Calculations on manganese metal (Mn) [R3c] with r²SCAN yield a nearest neighbours (Mn–Mn) of 2.44 Å.
With AMSET without the carriers' screening of phonons (r2SCAN's bands fitted to HSE06's, with spin-orbit coupling), we obtain for As1 Si1 Te1 [Pnna] (temperature: 600, bands: hse06, carriers: electrons, doping: 19) a mobility of electrons at 600 K by AMSET of 27 cm²/(V s), a mobility of electrons at 600 K by AMSET along the second-best axis of 36 cm²/(V s), a share of polar phonons in the pure crystal's scattering of electrons at 600 K of 87 %, a rate at which polar phonons scatter electrons in the pure crystal at 600 K of 85.2 per ps, a mobility with 10¹⁹ electrons per cm³ at 600 K by AMSET of 22 cm²/(V s) and a conductivity with 10¹⁹ electrons per cm³ at 600 K by AMSET of 35 S/cm.
With r2SCAN shifted to the HSE06 gap, we obtain for pyrite-type zinc diselenide [Pa-3] a direct absorption at 589 nm of 0.33 per μm and an efficiency of an ideal solar cell 0.5 μm thick by direct absorption of 14.8 %.
With r²SCAN, we obtain for Pt3Au2 [P-3m1] (+3% biaxial strain in the (11-20) plane, other dimensions held) a mean distance to the nearest neighbour of 2.794 Å, a shortest distance from Pt to its first shell of neighbours of 2.794 Å and a longest distance from Pt to its first shell of neighbours of 2.984 Å.
Calculations on Ce1 Na2 Sb1 Se4 [P2/m] with r2SCAN+rVV10 yield a distance to the next valence band of its spin of 0.94 eV and a distance to the valence top of the other spin of 0.95 eV.
Calculations on the barium magnesium fluoride BaMg2F7 [Cmmm] with r²SCAN yield a nearest neighbours (Mg–F) of 1.96 Å and a nearest neighbours (Ba–F) of 2.72 Å.
Calculations on the barium lanthanum aluminum phosphide Ba2LaAl2P4 [C2/m] with r2SCAN+rVV10 yield a states at the Fermi level per eV per atom of its element (Ba 5d) of 0.72, a states at the Fermi level per eV per atom of its element (La 5d) of 0.86, a states at the Fermi level per eV per atom of its element (La 4f) of 0.072, a states at the Fermi level per eV per atom of its element (Al 3p) of 0.15 and a states at the Fermi level per eV per atom of its element (P 3p) of 0.074.
With r²SCAN, we obtain for intermetallic LaY [R3m] a magnetisation of 0.025 T and a spin polarisation at Fermi level of -14 %.
Calculations on amorphous zirconium-tantalum (63 at.% Zr and 37 at.% Ta) with r²SCAN (remark: a learned potential made the glass; some cells are partly ordered) yield a density of 9.64 g/cm³.
Calculations on Bi1 O12 P4 [C2/c] with r²SCAN yield an elastic constant (C46) of -3.2 GPa.
With r2SCAN with HSE06 band edges, we obtain for zirconium at the yttrium position in yttrium hafnium oxide Y4Hf3O12 [P-1] (site 2i at 0.11 0.13 0.4) (remark: further charges may be stable) a zero phonon line (hole capture at charge 0) of 5.23 eV, a relaxation energy (hole capture at charge 0) of 1.06 eV, a mean phonon energy (hole capture at charge 0) of 65 meV, a lower bound on the Huang Rhys factor (hole capture at charge 0) of 16.4, a classical barrier to nonradiative capture (hole capture at charge 0) of 4.10 eV and an emission peak if radiative (hole capture at charge 0) of 4.17 eV.
Calculations on ordered Sb2Te0.5Se2.5 [Cm] with rVV10 yield a lowest optical phonon at the zone centre (negative if imaginary) of 38.48 cm⁻¹.
With r²SCAN, we obtain for ordered Ta0.5Nb2.5W2 [P4/mmm] a width of hyperbolic range of 0.00 eV and a mean interband ε2 from 800 to 2500 nm of 27.
With r²SCAN, we obtain for O5 Sb2 Sr2 [Pnma] (at 300 K) a median free path (heat carriers) of 45 nm, a median speed (heat carriers) of 2.2 km/s and a median lifetime (heat carriers) of 16 ps.
Calculations on intermetallic ZnGa3Al4 [Imm2] with r²SCAN yield a field gradient Vzz (Zn) of 2.73 ×10²¹ V/m², a field gradient's asymmetry (Zn) of 0.85, a quadrupole coupling size (Zn) of 8.05 MHz and a highest NQR line (Zn) of 2.18 MHz.
Calculations on V5Mn [Imma] with r²SCAN yield a volume of 13.0 Å³/atom.